Computed values

Task: estimate the DFT-r2SCAN result for orthorhombic intermetallic W3Ni (Ibam).
Answer: cell volume per atom 14.5 Å³ per atom

Task: estimate the DFT-HSE06 result for trigonal intermetallic Zr2Cu4ZnAl (P-3m1).
Answer: formation energy per atom -0.29 eV per atom

Task: estimate the DFT-HSE06 result for monoclinic Ti2Nb3O7(PO4)3 (P2/c).
Answer: calculated energy gap 3.59 eV

Task: estimate the r2SCAN+rVV10 with HSE06 band edges result for Al(111) on BeO(11−20) (wurtzite structure).
Answer: barrier height ΦBn 4.38 eV

Q: What does DFT-HSE06 give for monoclinic Cu2RuO5 (copper ruthenium oxide) (C2/m)?
A: The calculated energy gap is 1.78 eV.

Q: What does r2SCAN+rVV10 with HSE06 band edges give for La on the Ge site in orthorhombic TlLaGeSe4 (Pbca)?
A: The unpaired electron number in the q = +1 state is 0.00, the unpaired electron number in the q = 0 state is 1 and the unpaired electron number in the q = -1 state is 0.00.

Task: estimate the a thermal average over PBEsol's bands (fitted to HSE06's, with spin-orbit coupling) result for zinc-blende gallium(III) arsenide.
Answer: valence-band conductivity effective mass based on HSE06 bands 0.394 m_e

Task: estimate the r2SCAN+rVV10 result for trigonal PtSe2(0001) on top of fcc Cu(111), fit 2.
Answer: work of interfacial separation 1.39 J m⁻², minimum distance across the interface d_min 2.33 Å and V_CPD 0.0843 eV

Task: estimate the DFT (LDA) result for ZrSeTe (P-3m1).
Answer: density of states within about 0.2 eV of the Fermi energy 0.304 states/eV per atom

Q: What does r2SCAN and HSE06 give for tetragonal iron thiogallate (FeGa2S4) (I-42m)?
A: The maximum longitudinal piezoelectric stress coefficient is 0.02 C/m2, the effective d33 along the optimum direction is 0.4 pC/N, the highest shear-mode piezoelectric charge coefficient is 1.6 pC/N, the absolute value of the hydrostatic piezoelectric modulus dh is 0.0 pC/N, the longitudinal piezoelectric g constant maximised over direction is 4.9 mV m/N and the (k_t²)_max is 0.0 %.

Q: What does DFT-r2SCAN give for monoclinic barium thiocyanate (Ba(SCN)2) (C2/c)?
A: The bulk modulus divided by modulus of rigidity is 1.94, the speed of sound (longitudinal) is 3.43 km/s, the shear wave velocity is 1.89 km/s, the average sound speed v_avg is 2.11 km/s, the Debye temperature is 225 K and the minimum lattice thermal conductivity κ_min is 0.51 W/(m K).

Q: What does r2SCAN+rVV10 give for tetragonal KBa4Sb3O (I4/mcm)?
A: The linear pressure coefficient of Eg is 21.4 meV/GPa, the calculated band-gap deformation potential dE_g/d ln V is -0.63 eV, the calculated hydrostatic deformation potential of the lowest direct gap (dE/d ln V) is 0.01 eV and the B is 29.3 GPa.

Task: estimate the r2SCAN+rVV10 result for orthorhombic Ca3SbP (Pmmn) (300 K).
Answer: lattice thermal conductivity κL of an individual 100 nm crystallite along the a axis 1.3 W/(m K), single-grain lattice thermal conductivity κl (b axis, 100 nm grain) 1.4 W/(m K) and κL ∥ c (within one 100 nm grain) 0.81 W/(m K)

Task: estimate the DFT-r2SCAN result for hexagonal intermetallic Zr2Co3Sn (P63/mmc).
Answer: CIELAB lightness L* 80, CIE 1976 a* coordinate -2, color parameter b* -1 and C*ab 3

Q: What does DFT-r2SCAN give for cubic intermetallic TaNi4Pd (F-43m)?
A: The Ni-site μ_spin magnitude (incl. SOC) is 0.28 μB and the total spin magnetic moment with spin-orbit coupling is 0.91 μB per formula unit.

Q: What does DFT-r2SCAN give for cubic intermetallic Li3YMg4 (Im-3m)?
A: The magnetization M is 0.29 Bohr magnetons per atom.